compound & space group & case & functional & result \\
\hline
sodium uranium oxide Na4UO5 & #87 & uniaxially strained by +0.75% along [001] & r2SCAN & static dielectric constant 10.9 \\
cesium rubidium chloride CsRbCl6 & #10 & - & r2SCAN+rVV10 & distance to the next valence band 0.01 eV \\
intermetallic YIrAl2 & #63 & - & r2SCAN & mean Bader charge (Y) 1.70 e; mean Bader charge (Ir) -4.29 e; mean Bader charge (Al) 1.29 e \\
intermetallic Y2Ni2Ag3 & #65 & - & r2SCAN & field gradient Vzz (Y) 2.25 ×10²¹ V/m²; field gradient's asymmetry (Y) 0.95; field gradient Vzz (Ni) 5.19 ×10²¹ V/m²; field gradient's asymmetry (Ni) 0.65; quadrupole coupling size (Ni) 20.3 MHz; highest NQR line (Ni) 10.9 MHz \\